Crystal; Symmetry; Method; Computed band gap [eV]
Ba2NiPt2; P-3m1; HSE06; 0.00